First-principles data

orthorhombic CuMnNiSe₄ in Imma | r²SCAN | Js: 0.35 T | DOS spin polarization at EF: 84 %
orthorhombic La₃Mg₁₁ in Immm | r²SCAN | Js: 0.048 T | DOS spin polarization at EF: 2 %
monoclinic ordered MnTe₀.₅Se₁.₅ in Pm | r²SCAN+rVV10 | Js: 0.53 T | DOS spin polarization at EF: 72 %
Rb4IrSbCl12 in P4/mmm | r²SCAN+rVV10 | Js: 0.005 T